{"formula": "MgGeP2", "sg": "I-42d", "xc": "a model fitted to full electron-phonon transport (PBEsol, on bands fitted to HSE06's, with spin-orbit coupling)", "highest direction-averaged hole power factor (PF), modeled by a fit to full matrix elements [μW/(cm K²)]": 10}